Computed values

DFT-PBE gives InAgO (space group C2/m) a volume of the unit cell (24 atoms) of 471.5 Å³.
DFT-PBEsol predicts that orthorhombic CaH$_{2}$ has a volume of the unit cell of 137.1 Å³, a number of formula units Z of 4 and a volume per atom of 11.42 Å³.